1. amorphous Sn36In34Hf30 oxide: r²SCAN with HSE06's shift (remark: a learned potential made the glass) n at 633 nm 2.058
2. amorphous In68Ge19Zn13 oxide: r²SCAN with HSE06's shift (remark: a learned potential made the glass) n at 633 nm 2.069
3. amorphous tin zinc indium gallium oxide (Zn/(Sn+Zn+In+Ga) = 0.3, In/(Sn+Zn+In+Ga) = 0.26, Ga/(Sn+Zn+In+Ga) = 0.13): r²SCAN with HSE06's shift (remark: a learned potential made the glass) n at 633 nm 2.081
4. amorphous Si58H42 at 1.797 g/cm³: r²SCAN with HSE06's shift (remark: a learned potential made the glass; this method failed a lab check: refractive index) n at 633 nm 3.092